the study of adsorption in BEEF-vdW (on RPBE's structures) gives Pt4PbSb3 (10-10) in #194 (slab: large) a standard deviation of the hydrogen adsorption energy over the BEEF-vdW ensemble of 0.12 eV.